Crystal  Symmetry  System  Theory  Remark  Result
cubic Ag3NbS4  P-43m  native Ag interstitial, in the growth that favours it most  r²SCAN+rVV10 with HSE06 band edges  -  formation energy with Fermi level at valence band top (charge +1) -0.30 eV; formation energy with Fermi level at valence band top (charge 0) 1.43 eV; formation energy with Fermi level at valence band top (charge -1) 4.36 eV
diamond-cubic Ge  -  substitutional Ti, in the growth that favours it most  r²SCAN with HSE06 band edges  further charges may be stable  formation energy with Fermi level at valence band top (charge +2) 3.61 eV; formation energy with Fermi level at valence band top (charge +1) 3.41 eV; formation energy with Fermi level at valence band top (charge -1) 3.63 eV; formation energy with Fermi level at valence band top (charge -2) 4.50 eV; formation energy with Fermi level at valence band top (charge -3) 5.70 eV
marcasite-type FeSe2  -  missing Fe atom, in the growth that favours it most  r²SCAN with HSE06 band edges  further charges may be stable  formation energy with Fermi level at valence band top (charge +1) 0.52 eV; formation energy with Fermi level at valence band top (charge 0) 0.93 eV; formation energy with Fermi level at valence band top (charge -1) 1.67 eV; formation energy with Fermi level at valence band top (charge -2) 2.54 eV
monoclinic SiS2  P2_1/c  Si on the S site, site 4e at 0.23 0.61 0.51, in the growth that favours it most  r²SCAN+rVV10 with HSE06 band edges  further charges may be stable  formation energy with Fermi level at valence band top (charge +4) 0.20 eV; formation energy with Fermi level at valence band top (charge +3) 0.21 eV; formation energy with Fermi level at valence band top (charge +2) 0.48 eV; formation energy with Fermi level at valence band top (charge +1) 1.14 eV; formation energy with Fermi level at valence band top (charge 0) 2.62 eV; formation energy with Fermi level at valence band top (charge -1) 5.32 eV
monoclinic GeTa2O6  Cc  missing Ta atom, site 4a at 0.16 0.25 0.37, in the growth that favours it most  r²SCAN with HSE06 band edges  -  formation energy with Fermi level at valence band top (charge +1) 3.93 eV; formation energy with Fermi level at valence band top (charge 0) 5.20 eV; formation energy with Fermi level at valence band top (charge -2) 8.17 eV; formation energy with Fermi level at valence band top (charge -3) 9.17 eV; formation energy with Fermi level at valence band top (charge -5) 13.64 eV
monoclinic SrGa2O4  P2_1/c  native Ga interstitial, in the growth that favours it most  r²SCAN with HSE06 band edges  further charges may be stable  formation energy with Fermi level at valence band top (charge +3) -6.56 eV; formation energy with Fermi level at valence band top (charge +2) -3.25 eV; formation energy with Fermi level at valence band top (charge +1) -0.80 eV
cinnabar-type HgSe  P3221  interstitial H, in the growth that favours it most  r²SCAN+rVV10 with HSE06 band edges  further charges may be stable  formation energy with Fermi level at valence band top (charge +1) 0.45 eV; formation energy with Fermi level at valence band top (charge -1) 3.15 eV
Cd4Te3S  Pmm2  interstitial H, in the growth that favours it most  r²SCAN+rVV10 with HSE06 band edges  -  formation energy with Fermi level at valence band top (charge +1) 0.72 eV; formation energy with Fermi level at valence band top (charge -1) 2.94 eV
wurtz-stannite Ag2ZnSiS4  -  Zn on the Si site, in the growth that favours it most  r²SCAN with HSE06 band edges  -  formation energy with Fermi level at valence band top (charge +2) 1.93 eV; formation energy with Fermi level at valence band top (charge +1) 1.88 eV; formation energy with Fermi level at valence band top (charge 0) 1.65 eV; formation energy with Fermi level at valence band top (charge -1) 2.35 eV; formation energy with Fermi level at valence band top (charge -2) 3.46 eV
HgZnS2  Cm  F on S's site, site 2a at 0.67 0 0.52, in the growth that favours it most  r²SCAN with HSE06 band edges  -  formation energy with Fermi level at valence band top (charge +1) -0.20 eV; formation energy with Fermi level at valence band top (charge -1) 2.39 eV; formation energy with Fermi level at valence band top (charge -2) 4.89 eV
trigonal BaBi2O6  P-31m  Co replacing Bi, in equilibrium with the phases into which the crystal would decompose  r²SCAN with HSE06 band edges  further charges may be stable  formation energy with Fermi level at valence band top (charge +1) 0.26 eV; formation energy with Fermi level at valence band top (charge 0) 1.42 eV; formation energy with Fermi level at valence band top (charge -1) 3.56 eV; formation energy with Fermi level at valence band top (charge -2) 6.84 eV
trigonal LaSiBO5  P3_1  Eu replacing La, in the growth that favours it most  r²SCAN with HSE06 band edges  -  formation energy with Fermi level at valence band top (charge 0) 0.11 eV; formation energy with Fermi level at valence band top (charge -1) 3.61 eV
monoclinic Ga2O3  -  Ni replacing Ga, site 4i at 0.34 0 0.19, in the growth that favours it most  r²SCAN with HSE06 band edges  -  formation energy with Fermi level at valence band top (charge +1) -0.57 eV; formation energy with Fermi level at valence band top (charge 0) 1.05 eV; formation energy with Fermi level at valence band top (charge -1) 3.32 eV
monoclinic BaP2  P2_1/c  missing Ba atom, site 2a at 0 0 0, in the growth that favours it most  r²SCAN+rVV10 with HSE06 band edges  -  formation energy with Fermi level at valence band top (charge -2) 2.53 eV
Ba5Si2N6  P212121  O on N's site, site 4a at 0.14 0.56 0.56, in equilibrium with the phases into which the crystal would decompose  r²SCAN with HSE06 band edges  -  formation energy with Fermi level at valence band top (charge +1) -0.93 eV
cubic InGa3N4  P-43m  Sn replacing In, in equilibrium with the phases into which the crystal would decompose  r²SCAN with HSE06 band edges  further charges may be stable  formation energy with Fermi level at valence band top (charge +1) -1.63 eV; formation energy with Fermi level at valence band top (charge 0) 0.50 eV